Simulation summary

Formula, Symmetry, Case, Functional, Wire-grid polarizer extinction ratio at 365 nm [dB], WGP transmittance at 365 nm [%]
ordered GeSb0.25As1.75, Pmc2_1, -, "Meep, on r2SCAN+rVV10 with the gap of HSE06", 58.5, 57
AlY3O, Pm-3m, -, "Meep, on r2SCAN", 19.2, 63
HfIr3B, Pm-3m, -, "Meep, on r2SCAN", 50.9, 55
La4Pt3Te, Cmcm, -, "Meep, on r2SCAN+rVV10", 27.9, 65
TmGeO, R-3m, -, "Meep, on r2SCAN with the gap of HSE06", 25.2, 65
GdCu2, Imma, -, "Meep, on r2SCAN", 23.1, 65
InCo2Zr2, P4/mbm, -, "Meep, on r2SCAN", 31.4, 67
Ruddlesden-Popper Mo2Sr3O7, -, -, "Meep, on r2SCAN", 1.2, 91
B1 PbS, -, -, "Meep, on r2SCAN with the gap of HSE06", 50.5, 55
Nb2LiO5, Cmcm, -, "Meep, on r2SCAN", 0.1, 96
V3Si2O8, P21/c, "gap: HSE06, wavelength: 365, period: 100, width: 30, height: 150", "Meep, on r2SCAN+U+rVV10 with the gap of HSE06", 0.9, 92
Bi2Pr3Te, C2/c, -, "Meep, on r2SCAN+rVV10", 27.5, 66